Computed values

[r²SCAN] Au6In intermetallic (R-3, no. 148): In-site V_zz = -0.70 ×10²¹ V/m², EFG asymmetry parameter η at the In site = 0.00, In quadrupolar coupling constant C_Q (absolute value) = 13.1 MHz, highest ν_NQR(In) = 2.19 MHz